DFT results

| Crystal | Space group | Method | Calculated VBM–CBM gap [eV] |
|---|---|---|---|
| Ca2ZnF6 | P21/c | HSE06 | 7.95 |
| C4H4O2 | P21, monoclinic | rVV10 | 3.40 |